DFT results

- body-centered cubic W: rVV10 conventional cell volume (2 atoms) 32.92 Å³, volume per atom 16.46 Å³
- Na3Mg2HgAs3 (space group #129): r2SCAN meta-GGA conventional cell volume 418.9 Å³, number of formula units Z 2, volume per atom 23.27 Å³
- alpha-Bi: DFT (PBE) conventional cell volume (hexagonal axes, 6 atoms) 220.7 Å³
- Ag2CdSnS2Se2 (space group #1): PET-OMAD-S (machine-learned potential) conventional cell volume (24 atoms) 610.3 Å³
- Sc4TiN5 (space group #139): PET-OMAD-S (machine-learned potential) conventional cell volume 214.0 Å³, number of formula units Z 2, volume per atom 10.70 Å³
- Mg2GeO4 (space group #122): DFT (PBEsol) conventional cell volume 338.7 Å³, number of formula units Z 4, volume per atom 12.10 Å³
- ThNi5 (space group P6/mmm): r2SCAN meta-GGA conventional cell volume (6 atoms) 82.08 Å³
- CuSn2As3 (space group #9): MACE-MPA-0 (machine-learned potential) conventional cell volume (24 atoms) 631.2 Å³, volume per atom 26.30 Å³
- AsPNb2O8 (space group #7): DFT (PBEsol) conventional cell volume (Z = 2) 311.4 Å³
- Li15CuNi4(PO4)8 (space group #1): r²SCAN+U conventional cell volume (60 atoms) 651.6 Å³, volume per atom 10.86 Å³
- Nb4B2SnSe (space group #187): SOGGA conventional cell volume (8 atoms) 122.2 Å³
- Y2CBrCl (space group P1): HSE06+D3 conventional cell volume (Z = 3) 346.3 Å³
- Na6CS (space group #187): MACE-MPA-0 (machine-learned potential) conventional cell volume 176.0 Å³, number of atoms in the cell 8, volume per atom 22.00 Å³
- β-SiC: DFT-LDA conventional cell volume (8 atoms) 81.64 Å³
- LaBi (space group #123): SCAN conventional cell volume (2 atoms) 63.79 Å³, volume per atom 31.89 Å³
- ordered K0.5Li0.5NbSe2 (space group #164): r²SCAN+rVV10 conventional cell volume 161.8 Å³, number of atoms in the cell 8
- CsRbCaBr2Cl2 (space group #63): r2SCAN meta-GGA conventional cell volume (28 atoms) 1025 Å³
- Ba5CuC2O2 (space group #12): r2SCAN meta-GGA conventional cell volume (Z = 12) 3278 Å³
- NbVP2 (space group #44): DFT (PBE) conventional cell volume 117.9 Å³, number of formula units Z 2
- CaCuZn3Al (space group #187): DFT (PBEsol) conventional cell volume 99.30 Å³, number of formula units Z 1
- Pd2PtSn4 (space group C2/m): DFT (PBEsol) conventional cell volume 290.7 Å³, number of formula units Z 2
- Hf2ZrVN4 (space group #47): HISS conventional cell volume (Z = 1) 89.91 Å³
- Li4MoPdSi2 (space group #115): DFT (PBEsol) conventional cell volume (8 atoms) 108.8 Å³
- Ti2Co3Si (space group #194): r2SCAN meta-GGA conventional cell volume 144.6 Å³, number of formula units Z 2
- Ti4Ru (space group R-3m): PET-OMat-S (machine-learned potential) conventional cell volume (hexagonal axes) 241.5 Å³, number of atoms in the cell 15
- In5C3N (space group #186): DFT (PBEsol) conventional cell volume (18 atoms) 297.3 Å³, volume per atom 16.52 Å³
- MgYAl4 (space group #71): DFT (PBEsol) conventional cell volume (12 atoms) 233.6 Å³
- Cu2MnAlO4 (space group #164): DFT (PBEsol) (remark: doubtful) conventional cell volume (Z = 1) 79.36 Å³
- ordered Cd0.8Hg0.2Se0.2Te0.8 (space group #160): Stillinger-Weber (force field) conventional cell volume (hexagonal axes, 30 atoms) 978.1 Å³, volume per atom 32.60 Å³
- ScPt2Cd (space group #225): SevenNet-l3i5 (machine-learned potential) conventional cell volume 285.2 Å³, number of atoms in the cell 16, volume per atom 17.82 Å³
- Au (space group #225): SevenNet-0 (machine-learned potential) conventional cell volume (4 atoms) 72.58 Å³
- In2AlGaS4 (space group #121): r²SCAN+SOC conventional cell volume 365.9 Å³, number of formula units Z 2, volume per atom 22.87 Å³